Simulation summary

When an oxygen vacancy defect (VO) in Sr$_{2}$SnO$_{4}$ (distrontium stannate) [Cmce] (Wyckoff position 8f (0, 0.16, 0.05)) is calculated with r²SCAN with HSE06 band edges (remark: further charges may be stable), the ZPL (h⁺ capture at q = 0) is 2.98 eV, the d$_{FC}$ (hole capture, initial charge state 0) is 1.34 eV, the mean phonon energy ħω for hole capture at q = 0 is 46 meV, the lower bound on the electron–phonon coupling strength (Huang–Rhys S) for hole capture at defect charge 0 is 29.5, the classical barrier ΔE$_{b}$ for non-radiative hole capture in the 0 charge state is 0.50 eV and the photoluminescence peak energy for radiative recombination of a valence-band hole with the defect in charge state 0 is 1.64 eV.
When Zr$_{3}$Au$_{4}$ [I4/mmm] is calculated with r2SCAN meta-GGA, the density of states at the Fermi energy is 0.43 per eV per atom.
We ran r2SCAN meta-GGA on cubic Cu$_{3}$B$_{7}$O$_{13}$Cl and found that its energy above the convex hull is 0.0 meV/atom, its cohesion energy is 5.99 eV per atom and its ρ$_{calc}$ is 3.99 g/cm³.
When double perovskite Sr$_{2}$CrTaO$_{6}$ is calculated with HSE06 hybrid DFT, the largest sphere-integrated Cr moment magnitude is 2.40 μ_B.